CsMnCl3 [Pm-3m] | r2SCAN+U+rVV10 shifted to the HSE06 gap | refractive index at long wavelengths 1.79 | electronic permittivity 3.22 | refractive index at 589 nm 1.82 | Abbe number 39 | onset of direct absorption at 1 per μm 5.61 eV | theoretical onset above band gap 0.29 eV [experimental value: CsMnCl3 (I, R-3m): refractive index 1.692 (at 643.3 nm, in the basal plane)]
ZnAuHf4N2 [No. 187] | HISS+SOC (remark: doubtful: the k-mesh, or the interpolation on it, may be too coarse) | density of states within about 0.2 eV of the Fermi level 0.301 states/eV per atom
Sc2CdTe4 [No. 227], (310) facet | r2SCAN+rVV10 | surface energy 0.64 J/m²
Al2SbAs [No. 115], evaluated at temperature T = 600 K | r2SCAN+rVV10 | frequency below which heat is carried (50%) 58 cm-1 | frequency below which heat is carried (90%) 111 cm-1
SnHgAg2F8 [No. 10] | r2SCAN meta-GGA | field gradient Vzz (Ag) 2.71 ×10²¹ V/m² | field gradient's asymmetry (Ag) 0.06 | field gradient Vzz (Sn) 4.67 ×10²¹ V/m² | field gradient's asymmetry (Sn) 0.13
Ni3Rh3Cu [P63/m] | r2SCAN meta-GGA | plasma frequency 3.97 eV | rms Fermi velocity 2.57 ×10⁵ m/s | resistivity times mean free path 11.9 ×10⁻¹⁶ Ω m² | lowest plasma frequency 3.69 eV | highest plasma frequency 4.47 eV | resistivity times mean free path along best axis 8.14 ×10⁻¹⁶ Ω m²
aluminum telluride (Al2Te3) [No. 44] | PET-OMAD-S (machine-learned potential) (remark: without LO-TO splitting) | highest zone-center phonon frequency 348 cm⁻¹
Bi2ZnCa2 [No. 36] | r2SCAN with spin–orbit coupling (remark: The undoped crystal's own electrons and holes change the coefficient by 10 μV/K or more up to 10¹⁹ per cm³ at 300 K, up to 10²⁰ at 600 K and up to 10²⁰ at 900 K, and the second set's often at heavier doping and lower temperature too. Those values, of which some even have their sign reversed, hang on the overlap, and on giving electrons and holes the same relaxation time. r2SCAN can close a real gap. HSE06 gives these bands no gap) | undoped Seebeck coefficient with scattering by density of states (300 K) -3 μV/K | undoped Seebeck coefficient with scattering by density of states (600 K) 2 μV/K | undoped Seebeck coefficient with scattering by density of states (900 K) 8 μV/K
InAsSe3 [Cmc21], interstitial H | r2SCAN+rVV10 with HSE06 band edges | transition level above valence band (+1/-1) 0.73 eV | transition level below conduction band (+1/-1) 0.49 eV
orthorhombic InS (010)/trigonal AgScSe2 (10-12) stack | r2SCAN+rVV10 | work of separation 0.976 J/m² | shortest distance across 2.44 Å | interface dipole 1.50 eV
PbNi6Y12 [No. 204] | r2SCAN meta-GGA | net magnetic moment 0.09 μB per atom
IST (In3SbTe2) [No. 71] | r2SCAN+rVV10 | band centre from the Fermi level (filled shells, Sb 5p) -2.82 eV | electrons per atom (filled shells, Te 5s) 1.7 | band centre from the Fermi level (filled shells, Te 5s) -11.55 eV | electrons per atom (filled shells, Te 5p) 4.3 | band centre from the Fermi level (filled shells, Te 5p) -3.18 eV